Q: What does MACE-MPA-0 (machine-learned potential) give for FeCu4 (#166)?
A: The conventional cell volume (hexagonal axes, Z = 3) is 180.5 Å³.

Task: estimate the HSE06 result for μ-Nb6Co7 (#166).
Answer: cell volume (hexagonal axes) 560.4 Å³ and number of formula units Z 3

Q: What does r²SCAN give for Ba3CaTi4O12 (Pmm2)?
A: The unit cell volume is 253.8 Å³ and the number of formula units Z is 1.

Task: estimate the r²SCAN+U result for BeTi2O4 (P21/c).
Answer: unit cell volume (28 atoms) 277.8 Å³

Q: What does GGA-PBEsol give for CaMnNiP2 (#119)?
A: The conventional cell volume is 142.0 Å³, the number of formula units Z is 2 and the volume per atom is 14.20 Å³.

Task: estimate the r²SCAN result for Mg2CdHgTeSe3 (#1).
Answer: volume of the conventional unit cell 234.0 Å³ and number of formula units Z 1

Task: estimate the GGA-PBEsol result for SnSi5Ge6 (#5).
Answer: unit-cell volume (24 atoms) 535.1 Å³ and volume per atom 22.29 Å³

Q: What does GGA-PBEsol give for Na2LiI3Br6 (#12)?
A: The conventional cell volume (24 atoms) is 827.3 Å³.